PBEsol+DMFT gives Nb₃Te₂ [I4/mmm] (under uniaxial strain of -1.5% in the [110] direction) a largest lasting moment of a d shell in the paramagnet of 0.074 μB, a largest instantaneous moment of a d shell of 1.744 μB and a mass enhancement of the quasiparticles of 1.096.
PBEsol+DMFT gives NiAg₂CuO₄ [P2/m] a largest lasting moment of a d shell in the paramagnet of 1.766 μB and a largest instantaneous moment of a d shell of 1.828 μB.
PBEsol+DMFT predicts that CoGeSTe [Cm] (in the SnGeSTe lattice) has a largest lasting moment of a d shell in the paramagnet of 1.545 μB and a largest instantaneous moment of a d shell of 1.804 μB.
PBEsol+DMFT gives Sr2TiNbO6 [I4/m] a largest lasting moment of a d shell in the paramagnet of 0.143 μB, a largest instantaneous moment of a d shell of 1.431 μB and a mass enhancement of the quasiparticles of 1.239.
PBEsol+DMFT predicts that AgNi2IO6 [R3] (remark: not the ground state) has a largest lasting moment of a d shell in the paramagnet of 1.885 μB and a largest instantaneous moment of a d shell of 1.924 μB.
PBEsol+DMFT gives FeIr3 [I4/mmm] a largest lasting moment of a d shell in the paramagnet of 1.532 μB, a largest instantaneous moment of a d shell of 2.294 μB and a mass enhancement of the quasiparticles of 2.088.
PBEsol+DMFT predicts that delta′-Ti₂N (101) (3.7 Å thick film) has a largest lasting moment of a d shell in the paramagnet of 0.459 μB, a largest instantaneous moment of a d shell of 1.621 μB and a mass enhancement of the quasiparticles of 1.490.
PBEsol+DMFT gives LiRu2B2 [P4/mbm] a largest lasting moment of a d shell in the paramagnet of 0.138 μB, a largest instantaneous moment of a d shell of 1.479 μB and a mass enhancement of the quasiparticles of 1.194.
PBEsol+DMFT gives Fe₂NiP [P1] a largest lasting moment of a d shell in the paramagnet of 1.910 μB and a largest instantaneous moment of a d shell of 2.397 μB.
PBEsol+DMFT gives HgCr₂O₄ [I4₁/amd] ((100) biaxial strain, ε∥ = -3%, ε⊥ = 0) a largest lasting moment of a d shell in the paramagnet of 2.916 μB and a largest instantaneous moment of a d shell of 3.054 μB.
PBEsol+DMFT predicts that Zr₂RuGe [P2₁/m] has a largest lasting moment of a d shell in the paramagnet of 0.015 μB, a largest instantaneous moment of a d shell of 1.502 μB and a mass enhancement of the quasiparticles of 1.035.
PBEsol+DMFT gives VF₂Cl₂ [P2/c] (pressurized to 3 GPa) a largest lasting moment of a d shell in the paramagnet of 1.037 μB and a largest instantaneous moment of a d shell of 1.583 μB.
PBEsol+DMFT predicts that Cr₃Fe [Cmcm] (biaxially strained by -2.4% in the (001) plane) has a largest lasting moment of a d shell in the paramagnet of 1.099 μB, a largest instantaneous moment of a d shell of 2.013 μB and a mass enhancement of the quasiparticles of 2.089.
PBEsol+DMFT gives La₂MnO₄ [I4/mmm] a largest lasting moment of a d shell in the paramagnet of 4.586 μB and a largest instantaneous moment of a d shell of 4.634 μB.
PBEsol+DMFT predicts that NbIr₂ [I4₁/amd] has a largest lasting moment of a d shell in the paramagnet of 0.059 μB, a largest instantaneous moment of a d shell of 1.697 μB and a mass enhancement of the quasiparticles of 1.048.
PBEsol+DMFT gives MoO₂ [Pa3̄] a largest lasting moment of a d shell in the paramagnet of 1.518 μB, a largest instantaneous moment of a d shell of 2.102 μB and a mass enhancement of the quasiparticles of 3.892.
PBEsol+DMFT predicts that Co2AgS4 [Fd-3m] has a largest lasting moment of a d shell in the paramagnet of 0.067 μB, a largest instantaneous moment of a d shell of 1.319 μB and a mass enhancement of the quasiparticles of 1.126.
PBEsol+DMFT gives RhB2 [Pmmn] a largest lasting moment of a d shell in the paramagnet of 0.080 μB, a largest instantaneous moment of a d shell of 1.289 μB and a mass enhancement of the quasiparticles of 1.048.
PBEsol+DMFT gives YNi2GeSb [I4mm] a largest lasting moment of a d shell in the paramagnet of 0.045 μB, a largest instantaneous moment of a d shell of 0.947 μB and a mass enhancement of the quasiparticles of 1.177.
PBEsol+DMFT gives Y₃Fe₂Zn [P4/mmm] a largest lasting moment of a d shell in the paramagnet of 1.276 μB, a largest instantaneous moment of a d shell of 2.068 μB and a mass enhancement of the quasiparticles of 2.256.
PBEsol+DMFT predicts that VPd7 [Fm-3m] has a largest lasting moment of a d shell in the paramagnet of 1.553 μB, a largest instantaneous moment of a d shell of 2.385 μB and a mass enhancement of the quasiparticles of 1.623.
PBEsol+DMFT gives Nb₄W₂CoAl [R3̄m] a largest lasting moment of a d shell in the paramagnet of 0.849 μB, a largest instantaneous moment of a d shell of 1.739 μB and a mass enhancement of the quasiparticles of 1.892.
PBEsol+DMFT gives Ca₃VN₃ [Cmcm] a largest lasting moment of a d shell in the paramagnet of 0.000 μB and a largest instantaneous moment of a d shell of 1.517 μB.
PBEsol+DMFT gives bcc Fe a largest lasting moment of a d shell in the paramagnet of 1.633 μB and a largest instantaneous moment of a d shell of 2.273 μB.